Calculated properties

r²SCAN gives Ag2TiV2Se6 in #12 an energy above hull of 36 meV/atom, a cohesive energy of 3.99 eV/atom, a states at Fermi level of 0.19 per eV per atom, an unenhanced Sommerfeld coefficient of 5.1 mJ/(mol K²) and a density of 6.03 g/cm³. PBEsol+DMFT at 600 K with a fixed double counting gives Ti6Al2N in I4/mmm a magnetic ions' share of the states at the poorer edge of the gap by DMFT, taken as 0 if there is no gap or a wide band sets it of 0.00 % and an electronic heat capacity coefficient by DMFT of 32.85 mJ/(mol K²).